Computed values

According to r2SCAN+rVV10, CsCu6P2 [P4/mmm] has a lowest optical phonon frequency at Γ of -25 cm⁻¹ and a highest zone-centre vibrational wavenumber excluding the longitudinal-optical (LO) shift of 355 cm⁻¹.
According to r2SCAN+rVV10, Er3CuSiS7 [P63, No. 173] has a lowest optical phonon frequency at Γ of 48 cm⁻¹, a maximum phonon frequency ω_max at Γ (with NAC) of 579 cm⁻¹ and an average frequency of the IR-active modes of 131 cm⁻¹.
At the r2SCAN+rVV10 level, Sb2O2(CO3) [C2221, No. 20] shows a lowest optical phonon frequency at Γ of -157 cm⁻¹ and a maximum phonon frequency ω_max at Γ (with NAC) of 1503 cm⁻¹.
According to r2SCAN+rVV10, Li2Mg5Ge2Te8 [P-3m1, No. 164] has a lowest optical phonon frequency at Γ of 23 cm⁻¹, a maximum phonon frequency ω_max at Γ (with NAC) of 363 cm⁻¹ and an average frequency of the IR-active modes of 43 cm⁻¹.
At the r2SCAN+rVV10 level, HgCdS2 [C2/c] shows a lowest optical phonon frequency at Γ of 27 cm⁻¹ and a maximum phonon frequency ω_max at Γ (with NAC) of 365 cm⁻¹.
According to r2SCAN+rVV10, the sodium thallium oxide NaTlO [R3m, No. 160] has a lowest optical phonon frequency at Γ of 113 cm⁻¹, a maximum phonon frequency ω_max at Γ (with NAC) of 440 cm⁻¹, a lowest polar transverse optical phonon frequency ω_TO of 113 cm⁻¹ and a zero-frequency birefringence of 1.09.
According to r2SCAN+rVV10, MgSbSe2I [C2/m, No. 12] has a lowest optical phonon frequency at Γ of 39 cm⁻¹, a maximum phonon frequency ω_max at Γ (with NAC) of 298 cm⁻¹ and an average frequency of the IR-active modes of 72 cm⁻¹.
According to r2SCAN+rVV10, the rubidium lead chloride RbPbCl3 [R3c, No. 161] has a lowest optical phonon frequency at Γ of 49 cm⁻¹, a maximum phonon frequency ω_max at Γ (with NAC) of 249 cm⁻¹ and an average frequency of the IR-active modes of 90 cm⁻¹.